Simulation summary

formula  space group  system  method  remark  result
K₂PtCl₆(110) [Fm3̄m]/GaAs(110) [F4̄3m] interface  -  -  r2SCAN+rVV10  -  work of separation per unit area 0.381 J m⁻²; d_min (film–substrate) 2.24 Å; interface dipole Δ 0.929 eV
BaMgO2  P3121  -  G₀W₀@r2SCAN, with spin-orbit coupling where it matters, averaged at 300 K, over all directions  -  direction-averaged hole mass from G0W0 7.50 m_e
calcium thiogallate (CaGa₂S₄)  Fddd  -  r2SCAN  -  Fröhlich α (electrons) 1.54; electron polaron stabilization energy 57 meV; polaronic electron mass 0.87 m_e; Fröhlich α (holes) 1.96; hole polaron binding energy 73 meV; polaronic hole mass 1.5 m_e
K₂CoSi₄O₁₀  P1̄  -  r2SCAN+U  -  E_above_hull 0.0 meV per atom; mass per unit volume 2.80 g/cm³
yttrium oxyfluoride (YOF)  P2₁/c  at 300 K  r2SCAN  -  cubic force at classical thermal amplitudes (% of harmonic) 14; percentage contribution of four-phonon processes to the scattering of heat-carrying phonons 11; percentage of lattice thermal conductivity from wave-like tunnelling 5
orthorhombic NiGe  Pnma  -  r2SCAN  -  EFG Vzz (Ni) -1.57 ×10²¹ V/m²; η of the EFG at Ni 0.49; magnitude of the Ni quadrupole coupling constant 6.13 MHz; position of the highest-frequency peak in the nickel NQR spectrum 3.19 MHz; EFG Vzz (Ge) 6.34 ×10²¹ V/m²; η of the EFG at Ge 0.88
YPdAuIn  F4̄3m  -  r2SCAN  -  density of states at the Fermi level 0.47 per eV per atom
amorphous Al₃₆.₁Si₇.₉O₂₈N₂₈  -  -  r2SCAN+rVV10  a learned potential made the glass; this method failed its lab check; its conductivities tend to be low  Allen-Feldman thermal conductivity at 100 K 0.558 W m⁻¹ K⁻¹; Allen-Feldman thermal conductivity at 150 K 0.902 W m⁻¹ K⁻¹; Allen-Feldman thermal conductivity at 200 K 1.17 W m⁻¹ K⁻¹; Allen-Feldman thermal conductivity at 250 K 1.36 W m⁻¹ K⁻¹; Allen-Feldman thermal conductivity at 400 K 1.69 W m⁻¹ K⁻¹; Allen-Feldman thermal conductivity at 500 K 1.80 W m⁻¹ K⁻¹
NbAuLi  Cmme  at 3 GPa  PBEsol  -  softest optical mode frequency at q = 0 (negative if unstable) 45.98 cm^-1
sodium tetrafluoroantimonate (NaSbF₄)  P2₁/c  -  r2SCAN+rVV10 and r2SCAN  -  Fröhlich α (electrons) 5.04; electron polaron stabilization energy 256 meV; Fröhlich α (holes) 7.64; average longitudinal optical (LO) phonon energy 47 meV
NaPdPSe₄  I4/mcm  -  r2SCAN+rVV10  -  volume 26 A^3/atom
Ba₂DyUO₆  I4/m  -  r2SCAN+U  -  volume 16 A^3/atom